| Crystal | Space group | Theory | K_0 [GPa] | measured |
|---|---|---|---|---|
| Ca1 F1 P1 Zn1 | P4/nmm | DFT (r2SCAN) | 71 | - |
| Zr2Ni | C2/m | DFT (r2SCAN) | 116 | Zr2Ni (CuAl2 (C16) type, I4/mcm): bulk modulus 119 GPa (extrapolated to 0 K) |
| zinc silicate (Zn2SiO4) | Pmn2_1 | DFT (r2SCAN) | 100 | - |
| Ge3 Nd2 Rh1 | Pmm2 | DFT (r2SCAN) | 91 | - |
| Rh3 Sc2 Si3 Zr1 | Amm2 | DFT (r2SCAN) | 174 | - |
| O6 Sb1 Sr2 Tm1 | P2_1/c | DFT (r2SCAN) | 152 | - |
| Bi2Pt2O7 | Fd-3m | DFT (r2SCAN) | 199 | - |
| Ba1 Bi12 Rh4 | Im-3 | r2SCAN+rVV10 | 80 | - |
| Be1 Sb2 Si1 | I-42d | r2SCAN+rVV10 | 64 | - |
| Al2 Ga3 Sc1 | Cmmm | DFT (r2SCAN) | 82 | - |
| Ba4SnTe5 | I4 | r2SCAN+rVV10 | 32 | - |
| Ag1 O6 Rh1 Te1 | P-31c | DFT (r2SCAN) | 93 | - |
| Bi1 Nb2 O6 | C2/m | DFT (r2SCAN) | 126 | - |
| N2 S2 Se1 Y4 | C2/m | DFT (r2SCAN) | 80 | - |
| BAl4As4Sb | Imm2 | DFT (PBEsol) | 74 | - |
| Al1 Mn1 Si1 | P4/nmm | DFT (r2SCAN) | 187 | - |
| Au6 Mn1 Ta1 | C2/m | DFT (PBEsol) | 179 | - |
| Ga4 La1 Ti2 | I4/mmm | DFT (r2SCAN) | 92 | - |
| In2 Mg1 Sc2 | P4/mbm | DFT (r2SCAN) | 64 | - |
| C1 Mn1 Nb3 | P4/nmm | DFT (r2SCAN) | 180 | - |
| C3 Hf4 In1 | P6_3/mmc | DFT (r2SCAN) | 174 | - |
| Ag1 F11 Sb2 | I4/mcm | DFT (r2SCAN) | 30 | - |
| Al2SeS | P2/m | DFT (PBEsol) | 30 | - |
| double perovskite strontium aluminum tantalate | - | DFT (r2SCAN) | 188 | - |
| CsCl-type nickel monoaluminide | - | DFT (PBEsol) | 174 | bulk modulus 166 GPa |
| InGaSe3 | P3m1 | r2SCAN+rVV10 | 37 | - |
| Ba1 F10 Hf2 | C2/c | DFT (r2SCAN) | 41 | - |
| Cd1 Hg6 | R-3 | DFT (LDA) | 47 | - |
| Hg4 Mg4 S1 Se6 Te1 | Cm | MACE-MPA-0 (machine-learned potential) | 39 | - |
| Al5 Pd1 Zr1 | P4/mmm | DFT (r2SCAN) | 116 | - |
| Cr1 Ni2 Se6 | C2/m | r2SCAN+rVV10 | 47 | - |
| Ca2 Hf1 Se4 | Pbam | r2SCAN+rVV10 | 56 | - |